Simulation summary

We ran DFT-LDA on rhombohedral Ni₂SnSb (R3̄m, rhombohedral) and found that its unit cell volume (hexagonal axes) is 202.5 Å³ and its number of atoms in the cell is 12.

We ran GGA-PBEsol on tetragonal MgTl₂HfTe₄ (I4̄2m, tetragonal) and found that its unit cell volume (16 atoms) is 506.1 Å³ and its volume per atom is 31.63 Å³.

We ran r²SCAN on trigonal YSc₂S₃ (P3̄m1, trigonal) and found that its unit cell volume is 113.1 Å³ and its number of formula units Z is 1.

When Co2Pt8Be (P4/mmm) is calculated with r²SCAN, the unit cell volume is 157.2 Å³, the number of formula units Z is 1 and the volume per atom is 14.29 Å³.

When hexagonal AgAl (P6̄m2, hexagonal) is calculated with PET-OMat-S (machine-learned potential), the unit cell volume (2 atoms) is 33.65 Å³ and the volume per atom is 16.83 Å³.

We ran GGA-PBE on monoclinic ScGa₂AlN₄ (Pm, monoclinic) and found that its unit cell volume (8 atoms) is 97.42 Å³.

We ran r²SCAN on monoclinic Mn₂Sc₇S₁₀ (C2/m, monoclinic) and found that its unit cell volume is 700.0 Å³ and its number of atoms in the cell is 38.

We ran r²SCAN on BaLaPd2Sb2 (P-3m1) and found that its unit cell volume (Z = 1) is 167.6 Å³ and its volume per atom is 27.94 Å³.

We ran r2SCAN+rVV10 on spinel CdCr2S4 (Fd-3m) and found that its unit cell volume (56 atoms) is 1075 Å³.

When rhombohedral Au₅Sb (R32, rhombohedral) is calculated with GGA-PBEsol, the unit cell volume (hexagonal axes, 18 atoms) is 325.4 Å³.

When orthorhombic TiMo₄ (Fmmm, orthorhombic) is calculated with GGA-PBE, the unit cell volume is 317.2 Å³ and the number of atoms in the cell is 20.

We ran r²SCAN on orthorhombic LaPtSiGe (Amm2, orthorhombic) and found that its unit cell volume is 326.4 Å³ and its number of formula units Z is 4.